Compound; Space group; Functional; Result
Cr₃CoSn₂; P4mm, no. 99; PET-OMat-S (machine-learned potential); "cell volume 90.50 Å³; number of formula units Z 1"
MgYAu₂Hg₂; P3̄m1, no. 164; AM05; "cell volume 124.8 Å³; number of atoms in the cell 6"
V₂NiGe; P4/mmm, no. 123; r²SCAN; "cell volume 51.12 Å³; number of atoms in the cell 4"
L21 TiPd₂In; -; r²SCAN; "cell volume 263.3 Å³; number of atoms in the cell 16"
TiMoC; I4̄m2, no. 119; PBEsol; cell volume (12 atoms) 151.6 Å³
InSi; Cmcm; PBEsol; "cell volume 171.8 Å³; number of atoms in the cell 8; volume per atom 21.47 Å³"
BeAlB₃O₇; P4̄3m, no. 215; r²SCAN; "cell volume 386.4 Å³; number of atoms in the cell 48"
C₄Cl₃CoO₄Si; R3, no. 146; r²SCAN+D3(BJ); cell volume (hexagonal axes, Z = 3) 732.7 Å³
KFePtF₆; F4̄3m, no. 216; r²SCAN+U; "cell volume (36 atoms) 559.8 Å³; volume per atom 15.55 Å³"
BaMg₂PtIn; I4mm, no. 107; r²SCAN; "cell volume (10 atoms) 262.3 Å³; volume per atom 26.23 Å³"
YMn₂AlGe; I4mm, no. 107; r²SCAN; cell volume (10 atoms) 184.2 Å³
Fr₂SnCl₄; I4/mmm, no. 139; r²SCAN; "cell volume 549.8 Å³; number of formula units Z 2"
Co₃Ni₃Pt₂; R3̄m, no. 166; r²SCAN; "cell volume (hexagonal axes) 287.3 Å³; number of atoms in the cell 24"
BaCaZn₂Sn₂; C2/m, no. 12; PET-OMat-S (machine-learned potential); "cell volume 336.2 Å³; number of atoms in the cell 12"
Sn₄TiS₂Se₈; P3m1, no. 156; rev-vdW-DF2; "cell volume 372.7 Å³; number of formula units Z 1"
ordered Mo₂.₅W₀.₅Pt; C2/m, no. 12; r²SCAN; "cell volume (16 atoms) 249.2 Å³; volume per atom 15.57 Å³"